La2Al2I in P63/mmc by PET-OMAD-S (machine-learned potential) -> volume of the conventional unit cell 281.9 Å³, number of formula units Z 2
Ag2IrCuAl2 in F222 by r2SCAN+SOC (remark: doubtful: this method may have relaxed the cell to another structure than the given one) -> volume of the conventional unit cell (Z = 4) 420.8 Å³
Cd2As2O7 in P-1 by DFT-r2SCAN -> volume of the conventional unit cell (22 atoms) 305.2 Å³
rhombohedral As2 Ge1 S2 Te2 in R3m, No. 160 by DFT (LDA) -> volume of the conventional unit cell (hexagonal axes) 464.8 Å³, number of formula units Z 3, volume per atom 22.13 Å³
monoclinic Li1 Na3 O12 V4 in C2, No. 5 by DFT-PBEsol -> volume of the conventional unit cell 533.4 Å³, number of formula units Z 2
tetragonal Hg4 In7 in P4/mmm, No. 123 by DFT-r2SCAN -> volume of the conventional unit cell 290.5 Å³, number of atoms in the cell 11
trigonal ordered Mg0.25Zn0.75O in P3m1, No. 156 by DFT-PBEsol -> volume of the conventional unit cell 94.56 Å³, number of atoms in the cell 8
ScHf2Zr in Pmm2 by PET-OMat-S (machine-learned potential) -> volume of the conventional unit cell 91.64 Å³, number of formula units Z 1
tetragonal Fe8 Mg1 Zr3 in P-4m2, No. 115 by DFT-r2SCAN -> volume of the conventional unit cell 175.0 Å³, number of formula units Z 1
monoclinic Fe3 Rh2 in C2/m, No. 12 by DFT-r2SCAN -> volume of the conventional unit cell 130.3 Å³, number of atoms in the cell 10
orthorhombic Bi1 Ga1 Ni6 in Pmm2, No. 25 by PET-OMat-S (machine-learned potential) -> volume of the conventional unit cell 101.4 Å³, number of formula units Z 1
trigonal Ga1 In1 Sb2 in P3m1, No. 156 by DFT-PBEsol -> volume of the conventional unit cell 126.2 Å³, number of formula units Z 1
SnAsI in Pnma by rev-vdW-DF2 -> volume of the conventional unit cell (12 atoms) 406.7 Å³
orthorhombic Ge1 Mo1 in Pnma, No. 62 by DFT-PBEsol -> volume of the conventional unit cell (Z = 4) 126.5 Å³, volume per atom 15.81 Å³
coloradoite (mercury telluride) by SCAN -> volume of the conventional unit cell (Z = 4) 272.3 Å³, volume per atom 34.04 Å³
HfZrCu6 in R-3 by MACE-MPA-0 (machine-learned potential) -> volume of the conventional unit cell (hexagonal axes) 351.0 Å³, number of formula units Z 3